V3Te4 in C2/m was studied in r2SCAN, where its number of electrons in occupied 3d states per V atom equals 3.8, its E_F-referenced center of mass of the occupied V 3d partial DOS equals -1.60 eV, its number of electrons in occupied 5s states per Te atom equals 1.8, its E_F-referenced center of mass of the occupied Te 5s partial DOS equals -11.47 eV, its number of electrons in occupied 5p states per Te atom equals 4.5 and its E_F-referenced center of mass of the occupied Te 5p partial DOS equals -3.14 eV. Within r2SCAN, La2RhPd3Sn2 in P3m1 is found to have a number of electrons in occupied 5d states per La atom of 2.0, an E_F-referenced center of mass of the occupied La 5d partial DOS of -2.51 eV, a number of electrons in occupied 4f states per La atom of 0.2, an E_F-referenced center of mass of the occupied La 4f partial DOS of -2.11 eV, a number of electrons in occupied 4d states per Rh atom of 8.4 and an E_F-referenced center of mass of the occupied Rh 4d partial DOS of -2.21 eV. Within r2SCAN, Ca3Y3MnS8 in R-3m is found to have a number of electrons in occupied 4d states per Y atom of 1.9, a number of electrons in occupied 3d states per Mn atom of 5.3, an E_F-referenced center of mass of the occupied Mn 3d partial DOS of -3.89 eV, a number of electrons in occupied 3p states per S atom of 5.0 and an E_F-referenced center of mass of the occupied S 3p partial DOS of -4.32 eV. Within r2SCAN, Y11Au4In9 in Cmmm is found to have a number of electrons in occupied 5p states per In atom of 2.3 and an E_F-referenced center of mass of the occupied In 5p partial DOS of -2.28 eV.